Computed values

monoclinic FePd₄In (No. 12)
functional: r2SCAN + SOC
magnetocrystalline anisotropy energy per unit volume: 0.26 MJ/m³
E_MAE: 0.15 meV per magnetic atom
magnetocrystalline anisotropy field μ₀H_A: 1.4 T
magnetic hardness parameter √(K/(μ₀M_s²)): 1.22
upper bound on (BH)_max: 43 kJ/m³
spin part of the magnetisation: 0.47 T

monoclinic MnZrSe₄ (No. 12)
functional: r2SCAN+rVV10
elastic modulus c11: 34.2 GPa
elastic modulus c12: 21.6 GPa
elastic modulus c13: 24.6 GPa
elastic modulus c22: 108 GPa
elastic modulus c23: 16.8 GPa
elastic modulus c33: 76.9 GPa

orthorhombic Y₃BiO₆ (No. 73)
functional: r2SCAN+rVV10
enthalpy of formation: -3.24 eV per atom

monoclinic Li₂MgSiO₄ (No. 7), neutral O vacancy (V(O)), O-rich
functional: DFT-r2SCAN
E_form: 6.43 eV

monoclinic W₂MoS₆ (No. 8)
functional: GFN1-xTB (tight binding)
remark: doubtful: it relaxed to a cell whose proportions differ from the given one's by over 8%
calculated smallest direct gap: 1.755 eV

TiSnSe4 (C2/m), +2.4% biaxial strain in the (100) plane
functional: HSE06+D3(BJ)
calculated band gap Eg: 0.00 eV

monoclinic ZrNF (No. 14)
functional: r2SCAN's bands fitted to HSE06's (with spin-orbit coupling)
input bandgap (HSE06+SOC): 3.29 eV

rhombohedral Al₂C (No. 148)
functional: DFT-r2SCAN
density: 2.84 g cm⁻³
formation energy with respect to competing phases: 53 meV/atom
E_coh per atom: 5.05 eV per atom
total DOS at the Fermi energy: 0.09 per eV per atom

Fe6Zn2CN (C2/m)
functional: DFT-r2SCAN
elastic modulus c46: 7.4 GPa

trigonal Ag₂CuBr₃ (No. 156)
functional: r2SCAN+rVV10 shifted to the HSE06 gap
calculated onset energy in excess of the band gap Eg: 0.03 eV
threshold energy for direct absorption of 10 per micrometer: 3.94 eV
optical absorption coefficient for vertical transitions at a wavelength of 589 nm: 2.1 per μm
limiting efficiency of a 0.5-micrometre-thick solar cell based on the direct absorption spectrum: 22.1 %

tetragonal Ta₅W(101) surface (No. 123), film 12.4 angstroms in thickness
functional: DFT-PBEsol
vacuum work function: 3.90 eV

monoclinic Pr₃Si₂S₈I (No. 15)
functional: the study of doping limits (r2SCAN+rVV10, against HSE06's band edges)
CBM energy minus n-type Fermi-level pinning energy: 0.62 eV
p-type dopability limit above the valence band edge: 0.35 eV

tetragonal SrMg₃Ir (No. 129)
functional: DFT-r2SCAN
average QTAIM atomic volume of Sr: 23.9 Å³
average QTAIM atomic volume of Mg: 11.3 Å³
average QTAIM atomic volume of Ir: 71.2 Å³

Ti3P-type Nb3Si (P42/n)
functional: DFT-r2SCAN
shear modulus μ: 78 GPa
Young's modulus E: 205 GPa

Cu2ZnSiSe2S2 (C2)
functional: DFT-r2SCAN
elastic modulus c11: 125 GPa
elastic modulus c12: 65.4 GPa
elastic modulus c13: 49.5 GPa
elastic modulus c22: 109 GPa
elastic modulus c23: 65.1 GPa
elastic modulus c33: 123 GPa

CdHg2S3 (I-4m2)
functional: GW (G0W0@r2SCAN)
calculated band gap Eg: 0.64 eV